formula	symmetry	functional	remark	result
SrGe6N8	Imm2	r2SCAN	signs depend on the cell's orientation	r23^ion -1.99 pm/V; r13^ion -2.22 pm/V; r42^ion -0.76 pm/V; r33^ion -0.99 pm/V; r51^ion 0.30 pm/V
Ti-Rh-Pd-In compound TiRhPdIn	I-4m2, no. 119	r2SCAN	-	abs(C_Q) for In 5.54 MHz; highest pure quadrupole resonance frequency of indium 0.923 MHz